Computed values

- Y3PtGa3Sn2 [P-62m]: r2SCAN states at the Fermi level 0.42 per eV per atom
- W5Mo4 [C2/m]: r2SCAN states at the Fermi level 0.45 per eV per atom
- HoSe2 [P4/nmm]: r2SCAN states at the Fermi level 0.13 per eV per atom
- Ag5Au4Ga [P-1]: r2SCAN states at the Fermi level 0.26 per eV per atom